First-principles data

triclinic C18H12CrF6 (P-1, #2) | r²SCAN+rVV10 | distance to the convex hull 395 meV atom⁻¹ | cohesive energy per atom 5.05 eV/atom | volumetric mass density 1.83 g/cm3
(001) tetragonal V2Ru3In surface (P4/mmm, #123) | r²SCAN | workfunction 4.0 eV
tetragonal tungsten bronze K2LaNb5O15 (P4/mbm, #127) | HSE06 | calculated direct gap E_g^dir 3.70 eV | calculated band gap with SOC 3.34 eV
trigonal Sr3Hf2TiO9 (P-3m1, #164) | r²SCAN (remark: has imaginary modes; without LO-TO splitting) | maximum zone-center phonon frequency (no LO-TO splitting) 865 1/cm
monoclinic ordered Sn0.25Ge0.75Se0.75Te0.25 (Pm, #6), shear strain of +3.38% between the [010] and [100] directions | HSE06@PBE | calculated smallest direct gap 1.025 eV
rhombohedral Mg2Ni3Ga (R-3m, #166) | r²SCAN | imaginary dielectric function ε_2 (interband only) at 0.5 eV 89 | imaginary dielectric function ε_2 (interband only) at 0.75 eV 83 | imaginary dielectric function ε_2 (interband only) at 1 eV 60 | imaginary dielectric function ε_2 (interband only) at 1.25 eV 37 | imaginary dielectric function ε_2 (interband only) at 1.5 eV 28 | imaginary dielectric function ε_2 (interband only) at 2 eV 13
CaAu6In2 (C2/m) | r²SCAN | In quadrupolar coupling magnitude 125 MHz | position of the highest-frequency peak in the indium NQR spectrum 19.6 MHz
Hf2N2Se (P63/mmc), +1.5% biaxial strain in the (0001) plane, other dimensions held | HSE06 (remark: without LO-TO splitting) | maximum zone-center phonon frequency (no LO-TO splitting) 662 1/cm
monoclinic RbAg2F5 (C2/c, #15) | HSE06 | size of the largest magnetic moment inside any silver atomic sphere 0.59 Bohr magnetons | size of the largest magnetic moment inside any fluorine atomic sphere 0.10 Bohr magnetons
hexagonal CaAgBi (P63mc, #186), Ca vacancy defect, in the growth regime where the defect forms most readily | r²SCAN+rVV10 with HSE06 band edges | E_form (E_F at midgap) -0.04 eV
tetragonal SrCe2S4 (I-42d, #122) | HSE06 | calculated E_g 3.1 eV
β-LiAsSe2 | r²SCAN | shortest As–Se bond length 2.33 Å | shortest Li–Se bond length 2.79 Å
triclinic C2H9ClFeN3O3S (P-1, #2) | r²SCAN+rVV10 shifted to the HSE06 gap | calculated excess of the optical onset over the energy gap 0.04 eV | absorption threshold for vertical transitions at α = 10 μm⁻¹ 2.85 eV | coefficient of direct absorption for 589 nm light 0.00 per μm | photovoltaic efficiency limit of a 0.5 μm film from direct optical transitions 9.6 %
ThAu2Ge2 (I4/mmm), (001) surface, ending in half a plane of Au over Ge | r²SCAN | surface energy γ 0.6 J m⁻²
tetragonal ordered Mg0.2Hg0.8Te (I-4m2, #119) | PET-MAD-S 1.6 (machine-learned potential) | directionally averaged lattice thermal conductivity κ_L at 300 K 1.117 W m-1 K-1 | κ_L (⊥ c, 300 K) 1.225 W m-1 K-1 | isotopically pure lattice thermal conductivity κ_pure at 300 K, averaged over x, y and z 1.124 W m-1 K-1
monoclinic BaZnV2O7 (P21/c, #14) | r²SCAN | average second-order on-site IFC of Ba atoms 80 N/m | average second-order on-site IFC of Zn atoms 146 N/m | average second-order on-site IFC of V atoms 796 N/m | average second-order on-site IFC of O atoms 245 N/m